Calculated properties

Task: estimate the PET-OMAD-S (machine-learned potential) result for SrAgAs (space group P6$_3$/mmc, No. 194).
Answer: unit cell volume 144.7 Å³ and number of atoms in the cell 6

Q: What does DFT-PBE give for rhombohedral perovskite LaCoO$_3$?
A: The unit cell volume (hexagonal axes) is 338.9 Å³, the number of atoms in the cell is 30 and the volume per atom is 11.30 Å³.

Q: What does r2SCAN+rVV10 give for CaAs (space group P-62m, No. 189)?
A: The unit cell volume (12 atoms) is 312.5 Å³.

Q: What does MACE-MPA-0 (machine-learned potential) give for AuIn$_2$ (space group Fm-3m, No. 225)?
A: The unit cell volume is 300.1 Å³ and the number of atoms in the cell is 12.

Task: estimate the PET-OMAD-S (machine-learned potential) result for Li$_3$PTe$_4$ (space group P-43m, No. 215).
Answer: unit cell volume 304.2 Å³, number of formula units Z 1 and volume per atom 38.02 Å³

Q: What does DFT-r2SCAN give for KIr$_2$B$_2$H (space group P4/mmm, No. 123)?
A: The unit cell volume (12 atoms) is 183.7 Å³.

Task: estimate the r2SCAN+rVV10 result for calcite-type FeBO$_3$.
Answer: unit cell volume (hexagonal axes) 266.1 Å³, number of formula units Z 6 and volume per atom 8.870 Å³

Q: What does DFT-PBEsol give for Sc$_4$CuSeS$_2$ (space group P2/m, No. 10)?
A: The unit cell volume is 143.6 Å³, the number of formula units Z is 1 and the volume per atom is 17.95 Å³.

Q: What does DFT-r2SCAN give for NpNiSi$_2$ (space group Cmcm, No. 63)?
A: The unit cell volume is 264.6 Å³ and the number of atoms in the cell is 16.

Q: What does r2SCAN+rVV10 give for BaCO3·H2O (space group P21/m)?
A: The unit cell volume is 197.3 Å³, the number of formula units Z is 2 and the volume per atom is 12.33 Å³.

Task: estimate the rVV10 result for SiTeBr2 (space group C2/m).
Answer: unit cell volume (16 atoms) 460.5 Å³ and volume per atom 28.78 Å³

Task: estimate the DFT-r2SCAN result for Li$_2$AgF$_6$ (space group C2/m, No. 12).
Answer: unit cell volume 191.0 Å³ and number of formula units Z 2

Q: What does DFT-PBEsol give for Ag$_5$In (space group R32, No. 155)?
A: The unit cell volume (hexagonal axes) is 312.1 Å³ and the number of atoms in the cell is 18.

Q: What does DFT-PBE give for PbZnS$_2$ (space group R3m, No. 160)?
A: The unit cell volume (hexagonal axes, Z = 3) is 330.1 Å³.

Task: estimate the r2SCAN+U result for ZnFeTi$_2$O$_6$ (space group P1, No. 1).
Answer: unit cell volume 105.0 Å³ and number of atoms in the cell 10

Task: estimate the DFT-PBEsol result for Zr$_4$C$_2$N (space group Cmmm, No. 65).
Answer: unit cell volume 199.2 Å³ and number of atoms in the cell 14